According to r²SCAN+rVV10, monoclinic Nb₂TaTe₆ [C2/m] has a volume per atom of 26.6 Å³ per atom. According to r2SCAN, tetragonal scandium trialuminide [I4/mmm] has a volume per atom of 17.3 Å³ per atom. According to r2SCAN, SrCa2Ag3 [P4/mmm] has a plasma frequency of 5.50 eV, a √⟨v_F²⟩ of 6.30 ×10⁵ m/s, a λ × ρ0 of 11.4 ×10⁻¹⁶ Ω m², a ħω_p,min of 5.20 eV, an ωp,max of 5.65 eV and a ρλ product along the best axis of 10.9 ×10⁻¹⁶ Ω m². According to r2SCAN, hexagonal Hg₃Dy [P6₃/mmc] has a N_5d(EF) of Dy in states/(eV·Dy atom) of 1.03 and a N_5d(EF) of Hg in states/(eV·Hg atom) of 0.020. According to PBEsol, hexagonal Ni₃Ce₇ [P6₃mc] (remark: it relaxed far from the starting structure) has a formation energy from the elements of -0.11 eV/atom. At the r2SCAN level, Be2GeSiN4 [I-4] shows an energy above hull (E_hull) of 7 meV per atom, an atomization energy per atom of 5.49 eV/atom and a density of 4.15 g/cm3. At the PBEsol level, monoclinic InAg₄Y₃Se₈ [C2/m] shows a density of 5.147 g/cm3, a mean nearest-neighbor separation of 2.525 Å, a lattice parameter along the a axis of 14.40 Å, a b-axis lattice constant of 8.271 Å, a cell parameter along the c axis of 9.299 Å and a β (conventional cell) of 122.7 °. According to r²SCAN+rVV10, monoclinic Pu₃AgK₄S₈ [C2/m] has a nearest-neighbour bond length d(Pu–S) of 2.71 Å, a nearest-neighbour bond length d(Ag–S) of 2.84 Å and a nearest-neighbour bond length d(K–S) of 3.09 Å. At the optB86b-vdW level, monoclinic GeAs [C2/m] shows a volume per atom of 23.4 Å³ per atom. At the MGGAC level, trigonal potassium metagallate [P3̄m1] shows a calculated Eg (direct) of 4.733 eV. According to r²SCAN+U ΔSCF, scaled to measurement, cubic erbium aluminum garnet [Ia3̄d] has a predicted lowest Ce³⁺ 4f → 5d excitation energy of 2.70 eV. At the r2SCAN level, triclinic MoGdO₄Br [P1̄] shows a relative change in magnetic moment per unit volumetric strain, (dM/M)/(dV/V) of 0.01 and a bulk modulus B of 53.8 GPa.